First-principles data

Compound	Symmetry	Method	Result
Cd2CuO3	Immm	PET-OMAD-S (machine-learned potential)	unit cell volume (12 atoms) 143.6 Å³
Ni3Zn18Si19P40	P1	r²SCAN	unit cell volume (80 atoms) 1492 Å³
Pb7TiO16	Immm	HSE06	unit cell volume (Z = 2) 641.8 Å³; volume per atom 13.37 Å³
HfZrO4	Cmmm	MACE-MPA-0+D3(BJ) (machine-learned potential)	unit cell volume 154.3 Å³; number of atoms in the cell 12
ZrW2Mo5	I4/mmm	HSE06	unit cell volume (Z = 2) 257.3 Å³
InGaN2	R3m	revPBE+D3	unit cell volume (hexagonal axes) 165.8 Å³; number of formula units Z 3
Ru2Ni3Si10	Immm	GGA-PBEsol	unit cell volume 409.9 Å³; number of atoms in the cell 30
ordered Ge0.25Si0.75	R3m	PW91	unit cell volume (hexagonal axes, 12 atoms) 254.7 Å³
Li4CaS3	P-43m	r2SCAN+rVV10	unit cell volume 172.5 Å³; number of atoms in the cell 8
WVSi2	P4mm	HSE06	unit cell volume (4 atoms) 53.08 Å³
SnBiTe3	P-31m	rev-vdW-DF2	unit cell volume 358.9 Å³; number of formula units Z 2
Cu3Zn2Ga3S8	P222	r²SCAN	unit cell volume 301.0 Å³; number of atoms in the cell 16